Within r2SCAN+rVV10, Cu2Ga3Zr2 [Cmcm] is found to have a cell volume V of 452.5 Å³ and a number of formula units Z of 4. Within MS-B86bl, Ir2MoTiY [I-4m2] is found to have a unit cell volume (10 atoms) of 191.4 Å³ and a volume per atom of 19.14 Å³. MgCu2 [P6/mmm] was studied in DFT-r2SCAN, where its volume of the conventional unit cell equals 42.42 Å³, its number of formula units Z equals 1 and its volume per atom equals 14.14 Å³. Within PET-OMat-S+D3(BJ) (machine-learned potential), AlAs4Ga3 [Pc] is found to have a unit cell volume of 366.5 Å³ and a number of atoms in the cell of 16. Within PET-OMat-S (machine-learned potential), C6MoNb2TaTi2 [C2] is found to have a cell volume V of 259.5 Å³ and a number of atoms in the cell of 24. Within DFT-PBEsol, Ba2GeIn3 [R-3m] is found to have a volume of the unit cell (hexagonal axes) of 506.6 Å³ and a number of atoms in the cell of 18. Within DFT-r2SCAN, In2MgO5Sr [Pbam] is found to have a cell volume of 466.6 Å³ and a number of formula units Z of 4. CLu3Tl [Pm-3m] was studied in DFT-r2SCAN, where its unit cell volume (Z = 1) equals 107.9 Å³. Within DFT (LDA), Fe2MnNi4Pt [P4/mmm] is found to have a unit-cell volume (Z = 1) of 87.81 Å³. Within MS1, CdLi4N2 [R-3m] is found to have a unit cell volume (hexagonal axes) of 226.0 Å³ and a number of formula units Z of 3. Within r2SCAN+rVV10, Rb5Li8Mg6H8F17 [Cmmm] is found to have a volume of the conventional unit cell (Z = 2) of 985.6 Å³. Within AM05, InPPd5 [P4/mmm] is found to have a unit cell volume of 105.8 Å³ and a number of atoms in the cell of 7. BiO4V [Cmmm] was studied in DFT-PBEsol, where its unit-cell volume (Z = 2) equals 152.1 Å³. Within B1WC, Be3Te4Zn [P-43m] is found to have a volume of the unit cell of 187.0 Å³ and a number of formula units Z of 1. CaFe8In4V2O24 [C2] was studied in r2SCAN+U, where its cell volume equals 982.0 Å³ and its number of formula units Z equals 2. Sr2Ru4Si2AsP [Amm2] was studied in DFT-r2SCAN, where its cell volume V equals 367.8 Å³ and its number of formula units Z equals 2. Within rev-vdW-DF2, SbAlPAs [R3m] is found to have a cell volume V (hexagonal axes) of 292.6 Å³ and a number of atoms in the cell of 12. GaSi2Sb [Pmn21] was studied in r2SCAN+rVV10, where its conventional cell volume (80 atoms) equals 1935 Å³. Within BLYP+D3, Mg3S4Zn [Cmmm] is found to have a volume of the conventional unit cell (16 atoms) of 287.7 Å³. Within PBE+D3(BJ), In2SeTe [R3m] is found to have a unit cell volume (hexagonal axes) of 382.8 Å³ and a number of atoms in the cell of 12. Cd2Hg2S2SeTe [P4/mmm] was studied in DFT-r2SCAN, where its cell volume V (8 atoms) equals 187.4 Å³. Within DFT-HSE06, BeZn2 [I4/mmm] is found to have a volume of the conventional unit cell (Z = 2) of 76.38 Å³. Within BLYP, CuZn5O6 [P3m1] (remark: doubtful) is found to have a unit-cell volume of 152.9 Å³, a number of atoms in the cell of 12 and a volume per atom of 12.74 Å³. Within r2SCAN+D3(BJ)+SOC, Au2CuIn6Pd3 [R-3] is found to have a unit cell volume (hexagonal axes) of 731.0 Å³, a number of formula units Z of 3 and a volume per atom of 20.31 Å³. CdS2Sn [P4/mmm] was studied in PET-MAD-S 1.6 (machine-learned potential), where its cell volume (Z = 1) equals 89.48 Å³. Within DFT-PBEsol, antiperovskite Ca3OSn is found to have a cell volume (5 atoms) of 109.2 Å³. AlCu [R-3m] was studied in LAK, where its unit cell volume (hexagonal axes, 6 atoms) equals 82.37 Å³. Within DFT-PBEsol, Al5CoCu [Cm] is found to have a cell volume V of 198.7 Å³, a number of atoms in the cell of 14 and a volume per atom of 14.19 Å³. Within CHGNet 0.3.0 (machine-learned potential), Ca2O7Ta2 [Fd-3m] is found to have a unit cell volume (Z = 8) of 1171 Å³. As2BaGe [I-42d] was studied in DFT-r2SCAN, where its unit cell volume (16 atoms) equals 456.0 Å³ and its volume per atom equals 28.50 Å³. Within MACE-MPA-0 (machine-learned potential), HoPtSi [Pnma] is found to have a conventional cell volume of 223.2 Å³ and a number of atoms in the cell of 12. Ca2InO6Ta [P4/mmm] was studied in r2SCAN+D3(BJ), where its volume of the conventional unit cell (10 atoms) equals 132.1 Å³.